Simulation summary

r²SCAN+U predicts that Mn5Ti(PO4)6 (P1) has a unit cell volume (Z = 1) of 438.1 Å³ and a volume per atom of 12.17 Å³. GGA-PBEsol predicts that nickel metavanadate (Cmmm) (remark: doubtful) has a unit cell volume of 339.6 Å³ and a number of formula units Z of 4.